Calculated properties

NH₄NaSO₄·2H₂O (P2₁2₁2₁, no. 19) / HSE06 hybrid DFT / high-frequency relative permittivity 2.11 / RI 1.45 / refractive index anisotropy (Δn) 0.025 / reflectance in the transparent region below the gap 0.034 / electronic polarizability 10.1 Å³ per formula unit; vs measured: refractive index 1.453 (lecontite, at 589 nm, greatest principal value)
intermetallic Co₃Ir₅ (C2/c, no. 15) / r2SCAN meta-GGA / theoretical density 17.97 g/cc / cohesive energy of the solid 6.18 eV/atom / total density of states (TDOS) at EF 0.89 per eV per atom
SrGe₂S₃ (P3̄m1, no. 164) / optB88-vdW / minimum optical phonon frequency ω_min at the Γ point (imaginary modes negative) -78.77 cm-1
LiSeSbS (Pm, no. 6), in the LiSeAsS lattice / vdW-DF2 / minimum optical phonon frequency ω_min at the Γ point (imaginary modes negative) 89.37 cm-1
Li5NBr2 (Immm) / r2SCAN meta-GGA / calculated Eg^dir 2.978 eV
rubidium gold hafnium telluride Rb₂Au₂HfTe₄ (C2/m, no. 12) / MS-B86bl (remark: doubtful: it includes the strain energy of another functional's geometry) / enthalpy of formation -0.67 eV/atom
Ga2Sb4N3P3 (P3m1) / rVV10 / volume 21.2 Å³ per atom
potassium radium arsenide KRaAs (Pnma, no. 62) / r²SCAN+rVV10 / shortest Ra–As distance 3.36 Å / shortest K–As distance 3.46 Å
La2SiO4Se (Pbcm) / HSE06 hybrid DFT / high-frequency relative permittivity 4.62 / RI 2.15 / refractive index anisotropy (Δn) 0.015 / reflectance in the transparent region below the gap 0.133 / electronic polarizability 17.0 Å³ per formula unit
scandium sulfide Sc₂S₃ (R3̄c, no. 167) / r2SCAN meta-GGA / bulk modulus B0 88 GPa
intermetallic Mg₈In₂Sn (C2/m, no. 12) / r2SCAN meta-GGA / number of electrons in occupied 5s states per In atom 1.6 / occupied In 5s band centre relative to EF -5.54 eV / number of electrons in occupied 5p states per In atom 3.3 / occupied In 5p band centre relative to EF -2.76 eV / number of electrons in occupied 5s states per Sn atom 1.8 / occupied Sn 5s band centre relative to EF -7.54 eV
intermetallic Pt₂Cu₃Al₃ (P6̄2m, no. 189) / r2SCAN meta-GGA / mean density of states in a window of roughly ±0.2 eV centred on EF 0.259 states/eV per atom
paraelectric Sn₂P₂S₆, conduction electrons / r²SCAN+SOC / Seebeck coefficient α for a doping density of 1e+18/cm³ at room temperature -511 μV/K / Seebeck coefficient α for a doping density of 1e+19/cm³ at room temperature -313 μV/K / Seebeck coefficient α for a doping density of 1e+20/cm³ at room temperature -126 μV/K / Seebeck coefficient α for a doping density of 1e+21/cm³ at room temperature -32 μV/K
Pt(111) (Fm3̄m) on MgTiO₃(0001) (R3̄) / r²SCAN+rVV10 / shortest interatomic distance across the interface 2.55 Å / interface dipole (ID) 2.02 eV
manganese arsenide MnAs₄ (P1̄, no. 2) / HSE06 hybrid DFT / enthalpy of formation 0.15 eV/atom
K3Y3NpSe8 (R-3m) / HSE06 hybrid DFT / calculated smallest valence-to-conduction band separation at the same k-point 2.52 eV
cubic double perovskite Sr₂CdWO₆ / r2SCAN meta-GGA / principal EFG component Vzz at the Sr site 0.00 ×10²¹ V/m² / principal EFG component Vzz at the Cd site 0.00 ×10²¹ V/m² / principal EFG component Vzz at the W site 0.00 ×10²¹ V/m² / principal EFG component Vzz at the O site 1.49 ×10²¹ V/m² / EFG asymmetry (O) 0.00 / magnitude of the O quadrupole coupling constant 0.922 MHz
Ni21In2P6 (Fm-3m) / r2SCAN meta-GGA / shear modulus G 60.6 GPa / Young's modulus (Y) 165 GPa / Poisson's ratio (μ) 0.36 / theoretical density 8.23 g/cc / B 203 GPa / A^U 0.01
Sr₃AgSbO₆ (R3̄c, no. 167), temperature: 600 K / r2SCAN meta-GGA / single-grain lattice thermal conductivity κl (a axis, 100 nm grain) 1.1 W/(m·K) / κL along b in a single 100 nm grain 1.1 W/(m·K) / grain-interior phonon thermal conductivity parallel to c at 100 nm grain size 1.5 W/(m·K)
LiFe4CrO8 (C2/m) / r²SCAN+U / magnitude of the Cr quadrupole coupling constant 8.72 MHz / Cr NQR frequency ν_NQR (highest line) 4.36 MHz
Y2CoIrAl (Imm2) / r2SCAN meta-GGA / reflectivity at 450 nm 48 % / reflectivity at 550 nm 50 % / reflectivity at 633 nm 54 % / reflectivity at 650 nm 54 %
cesium strontium palladium fluoride CsSrPdF₆ (Imma, no. 74) / r2SCAN meta-GGA / electron density-of-states effective mass 5.5 mₑ / Nc at room temperature 3.2e+20 cm^-3 / E(next same-spin CB) − E(lowest CB) 0.00 eV / hole mass 3.0 mₑ / hole density-of-states effective mass 11 mₑ / effective density of states for holes at room temperature 8.7e+20 cm^-3
nickel tin phosphide Ni₂SnP (Pnma, no. 62) / r2SCAN meta-GGA / reflectivity at 450 nm 50 % / reflectivity at 550 nm 56 % / reflectivity at 633 nm 60 % / reflectivity at 650 nm 61 %
intermetallic NiPtAu (I4mm, no. 107) / r2SCAN meta-GGA / shortest Ni–Pt distance 2.57 Å / shortest Ni–Au distance 2.69 Å